Calculated properties

r²SCAN with HSE06 band edges gives Cl on O's site in Ca2ZnO3 (Cmc21) (site 8b at 0.15 0.18 0.51) (remark: further charges may be stable) an unpaired electron count at charge +1 of 0.00 and an unpaired electron count at charge 0 of 1.
DFT-r2SCAN gives triclinic Yb2SiO4(CO3) (#2) a net magnetic moment μ of 0.0 μB/atom.